SrMoCoP$_2$ in #119 by DFT (r2SCAN) => plasma frequency 2.04 eV, rms Fermi velocity 2.14 ×10⁵ m/s, resistivity times mean free path 28.3 ×10⁻¹⁶ Ω m², lowest plasma frequency 1.37 eV, highest plasma frequency 2.31 eV, resistivity times mean free path along best axis 22.6 ×10⁻¹⁶ Ω m²
BaThBr6 in Pmma, holes by HSE06 + spin-orbit coupling => highest power factor over relaxation time (300 K) 5.1 ×10¹⁰ W/(m K² s), highest power factor over relaxation time (600 K) 9.3 ×10¹⁰ W/(m K² s), highest power factor over relaxation time (900 K) 12 ×10¹⁰ W/(m K² s)
Zr$_2$Ni$_4$ZnAl in #164, (10$\bar{1}$0) surface, d$_{slab}$ = 7.0 Å by MS-B86bl => density of states within about 0.2 eV of the Fermi level 0.634 states/eV per atom
Nb$_2$RuNi in #123, lattice fixed to that of W$_2$RuNi by BEEF-vdW => density of states within about 0.2 eV of the Fermi level 0.849 states/eV per atom, mean Fermi velocity 5.252 10⁵ m/s, largest spin moment on one atom 0.000 μB
CsPbRhCl$_6$ in #149 by r²SCAN+rVV10 => volume 33.8 Å³ per atom
ZrTa$_2$NbN$_4$ in #187, (11$\bar{2}$0) surface, d$_{slab}$ = 6.0 Å by hybrid DFT (HSE06) => work function 3.88 eV
KLaZr$_2$O$_6$ in #44 by MACE-MPA-0+D3(BJ) (machine-learned potential) => volume 14.1 Å³ per atom
Rb$_2$LiVO$_4$ in #36, evaluated at temperature T = 300 K by DFT (r2SCAN) => isochoric heat capacity 1.93 MJ/(m³ K)
MgYIr4 in F-43m by DFT (LDA) => density of states within about 0.2 eV of the Fermi level 0.892 states/eV per atom, shear modulus (Hill average) 82.69 GPa, Young's modulus (Hill average) 222.4 GPa, elastic constant C11 308.4 GPa, elastic constant C12 203.5 GPa, elastic constant C44 112.2 GPa
Mg2CdZn2S5 in I-4m2 by DFT (r2SCAN) (remark: signs depend on the cell's orientation) => piezoelectric stress coefficient (e15) -0.28 C/m², piezoelectric stress coefficient (e31) -0.22 C/m²
Ho$_3$ScO$_6$ in #148, (11$\bar{2}$3) surface by DFT (r2SCAN) => surface energy 1.47 J/m²
Ge$_2$C in #65 by DFT (r2SCAN) => net moment 0.00 μB per atom
Ba$_2$HfTiS$_6$ in #166 by DFT (r2SCAN) => electron mass (in the ab plane) 0.34 m_e, electron mass (along c) 0.26 m_e
PrN(100) (Fm$\bar{3}$m)/GaGeTe(0001) (R$\bar{3}$m) by r²SCAN+rVV10 with HSE06 band edges (remark: 4f levels left out) => valence offset (film less substrate) 0.59 eV, conduction offset (film less substrate) 0.21 eV
MgZnO$_2$ in #33, Mg 2p core level, reference: magnesium, in space group 194 by DFT (r2SCAN) => binding energy from the valence band top 47.62 eV, binding energy shift -1.88 eV, initial state part of the shift -4.13 eV, screening part of the shift 2.24 eV
Sm$_2$Mn$_2$Co$_{15}$ in #166, (01$\bar{1}$2) surface by DFT (r2SCAN) => work function 3.80 eV
Sc$_4$TaN$_5$ in #71 by r²SCAN+rVV10 => density 6.50 g/cm³, energy above competing phases 37 meV/atom, cohesive energy 7.02 eV/atom, states at Fermi level 0.17 per eV per atom
Cs$_2$KPbF$_8$ in #10 by DFT (r2SCAN) => net spin moment (with spin-orbit coupling) 1.00 μB per formula unit
AlW$_2$MoO$_8$ in #13 by hybrid DFT (HSE06) => calculated least direct gap 1.57 eV
SrPdP in #194 by DFT-PBEsol => lowest optical phonon at the zone centre (negative if imaginary) 74.49 cm⁻¹
C5H2N2O6U in C2/c by r²SCAN+rVV10 => energy above hull 121 meV/atom, cohesive energy 5.94 eV/atom, density 3.69 g/cm³, formation energy with spin-orbit coupling -1.204 eV/atom
K4I2O9 in P63/mmc, holes by HSE06 + spin-orbit coupling (remark: The holes are so heavy that they may hop rather than move in bands, which the calculation assumes) => Seebeck coefficient at 300 K (doping 1e+18 per cm³) 682 μV/K, Seebeck coefficient at 300 K (doping 1e+19 per cm³) 484 μV/K, Seebeck coefficient at 300 K (doping 1e+20 per cm³) 287 μV/K, Seebeck coefficient at 300 K (doping 1e+21 per cm³) 96 μV/K
CaCuAu in #12 by DFT (r2SCAN) => states at Fermi level with spin-orbit coupling 0.34 per eV per atom
Ta$_2$Nb$_5$Co$_6$ in #166 by DFT (r2SCAN) => states at the Fermi level 0.90 per eV per atom